Calculations on Ba2GeAl in R3m with DFT (r2SCAN) yield a unit cell volume (hexagonal axes) of 470.7 Å³ and a number of formula units Z of 3.

With DFT (r2SCAN), we obtain for HfRuAl in P-62m a unit cell volume of 149.8 Å³ and a number of formula units Z of 3.

Calculations on Mg2PI in R-3m with DFT-PBEsol yield a unit cell volume (hexagonal axes, Z = 3) of 277.7 Å³.

Calculations on Rb3ZnP2H in Cm with DFT (r2SCAN) yield a unit cell volume (Z = 2) of 506.5 Å³.

With rev-vdW-DF2, we obtain for GeSnO2 in P4mm a unit cell volume (4 atoms) of 64.04 Å³.

With DFT (LDA), we obtain for CsRbSn2O3 in R-3m a unit cell volume (hexagonal axes, Z = 3) of 479.2 Å³ and a volume per atom of 22.82 Å³.

With r2SCAN+rVV10, we obtain for ZrGeCl6 in C2/m a unit cell volume (Z = 2) of 418.1 Å³.

Calculations on O3-NaCoO2 in R-3m with DFT-PBEsol yield a unit cell volume (hexagonal axes, 12 atoms) of 111.5 Å³.

Calculations on post-perovskite CaIrO3 with DFT-PBE yield a unit cell volume (Z = 4) of 232.5 Å³ and a volume per atom of 11.62 Å³.

With PET-OMat-S (machine-learned potential), we obtain for Pd5ZnAs in P4/mmm a unit cell volume (Z = 1) of 110.6 Å³.

With r2SCAN+rVV10, we obtain for Ag2Te3S in Cc a unit cell volume of 625.9 Å³, a number of formula units Z of 4 and a volume per atom of 26.08 Å³.

Calculations on Cs2NbOCl5 in I4mm with r2SCAN+rVV10 yield a unit cell volume (18 atoms) of 519.3 Å³.

With DFT (r2SCAN), we obtain for Ca2Fe2Cu in Immm (remark: not the ground state) a unit cell volume (Z = 2) of 206.7 Å³.

With hybrid DFT (HSE06), we obtain for BeCd4SSe4 in R3m a unit cell volume (hexagonal axes, 30 atoms) of 775.3 Å³.

With DFT-PBEsol, we obtain for Y2Ru2SnC in Immm a unit cell volume (12 atoms) of 236.6 Å³.

Calculations on PbTiO2Te in P4mm with RPBE yield a unit cell volume of 102.7 Å³, a number of formula units Z of 1 and a volume per atom of 20.53 Å³.

Calculations on AgAu2Sn6 in C2/m with DFT (r2SCAN) yield a unit cell volume of 453.1 Å³, a number of atoms in the cell of 18 and a volume per atom of 25.17 Å³.

With r2SCAN+U, we obtain for Cu2NiTcO4 in P-1 a unit cell volume (Z = 2) of 180.8 Å³.

With DFT-PBE, we obtain for LaNaOS in P4/nmm a unit cell volume (Z = 2) of 162.4 Å³.

Calculations on Ge2ZrSiO6 in Amm2 with MACE-MPA-0 (machine-learned potential) yield a unit cell volume of 268.5 Å³ and a number of atoms in the cell of 20.

With r2SCAN+U, we obtain for CrSbPoO6 in P-31c a unit cell volume (18 atoms) of 221.4 Å³.

Calculations on Cd2Hg2ZnS5 in Imm2 with DFT-PBEsol yield a unit cell volume of 477.3 Å³ and a number of formula units Z of 2.

Calculations on Th2GeO2 in I4/mmm with DFT (r2SCAN) yield a unit cell volume (Z = 2) of 192.8 Å³ and a volume per atom of 19.28 Å³.

Calculations on Sc3CoGeSi in Pnma with DFT-PBE yield a unit cell volume of 437.8 Å³ and a number of formula units Z of 4.

Calculations on MgCu2Sn2 in C2/m with hybrid DFT (HSE06) yield a unit cell volume (10 atoms) of 203.8 Å³.

Calculations on BeCu2 in I4/mmm with SCAN+rVV10 yield a unit cell volume of 59.58 Å³, a number of atoms in the cell of 6 and a volume per atom of 9.929 Å³.

Calculations on GeSi4C5 in P3m1 with GFN1-xTB (tight binding) yield a unit cell volume of 114.9 Å³ and a number of formula units Z of 1.

With DFT-PBE, we obtain for Ge2Sb2Te5 in Cm a unit cell volume (18 atoms) of 585.2 Å³.

With DFT-PBEsol, we obtain for TaSbO5 in P4/nmm a unit cell volume (14 atoms) of 195.6 Å³.

With MACE-MPA-0 (machine-learned potential), we obtain for TiGe2O6 in C222 a unit cell volume (Z = 2) of 324.7 Å³.

Calculations on marcasite-type NiSb2 with MACE-MPA-0 (machine-learned potential) yield a unit cell volume of 129.7 Å³, a number of formula units Z of 2 and a volume per atom of 21.61 Å³.

With DFT (r2SCAN), we obtain for SrScAlTeSe3 in Aem2 a unit cell volume (28 atoms) of 836.3 Å³.